Simulation summary

Formula & Space group & Method & Volume of the unit cell [Å³] & Number of atoms in the cell \\
\hline
In$_3$AlS$_8$ & Cm & rVV10 & 540.3 & 24 \\